Calculated properties

rhombohedral magnesium indium iridium oxide Mg₂InIrO₆ (space group R3); r2SCAN meta-GGA; net moment per formula unit: 0.00 μB
orthorhombic hafnium nickel silicide HfNiSi₃ (space group Cmmm); r2SCAN meta-GGA; net magnetic moment: 0.00 μB/formula unit
rhombohedral Nb₂CoIr₃ intermetallic (space group R3̄m); PBEsol+SOC; total spin moment: 0.50 μB/formula unit
Zr5VN6 (space group C2/m); GGA-PBEsol (remark: another spin order may be lower); net magnetic moment: 1.47 μB per formula unit
triclinic Cu₁₆Ga₁₅MoS₈Se₂₄ (space group P1); r2SCAN meta-GGA (remark: the magnetic order is undecided); total spin moment: 1.00 μB/formula unit
tetragonal gallium aluminum antimonide GaAlSb₂ (space group P4̄m2); r2SCAN meta-GGA; magnetic moment: 0.00 μB per formula unit
monoclinic FeO₅SiTi (space group Cc); GGA-PBEsol; magnetic moment: 0.00 μB per formula unit
monoclinic sodium calcium tin chloride NaCaSnCl₅ (space group Cm); r2SCAN+rVV10; net magnetic moment: 0.00 μB per formula unit
hexagonal Zr₂CrFe₃ intermetallic (space group P6₃/mmc); r2SCAN meta-GGA; total magnetic moment: 0.00 μB/formula unit
orthorhombic B₂Ga₄O₉ (space group Pmn2₁); r2SCAN meta-GGA; total magnetic moment: 0.00 μB/formula unit
orthorhombic rubidium tantalum sulfide Rb₃TaS₄ (space group Pnma); r2SCAN+rVV10; magnetic moment per formula unit: 0.00 μB
orthorhombic Hg₂MgSSe₂ (space group Cmc2₁); r2SCAN meta-GGA; net moment per formula unit: 0.00 μB